orthorhombic cobalt monophosphide(011) by r2SCAN (remark: on (011), nearest to P) => dissociation barrier of adsorbed NH3 (r2SCAN) 1.58 eV, energy barrier for dissociating gaseous NH3 on the surface (r²SCAN) 0.98 eV, r2SCAN dissociative adsorption energy of NH3 (adjacent fragments) -0.29 eV, transition-state energy ETS for dissociative adsorption of NH3 (r²SCAN) 0.984 eV